DFT results

- monoclinic BaPuCl₄ (C2/c): HSE06 theoretical direct gap Eg^dir 1.49 eV
- orthorhombic KAsO₃ (P2₁2₁2₁): r2SCAN theoretical direct gap Eg^dir 4.24 eV
- monoclinic K₂Mg(CO₃)₂·4H₂O (P2₁/c): HSE06 theoretical direct gap Eg^dir 6.81 eV, theoretical Eg^SOC 6.79 eV
- monoclinic Pb₃(SeO₃)₂Cl₂ (C2/c): HSE06 theoretical direct gap Eg^dir 4.10 eV, theoretical Eg^SOC 3.74 eV, theoretical minimum direct band gap with spin-orbit coupling 3.74 eV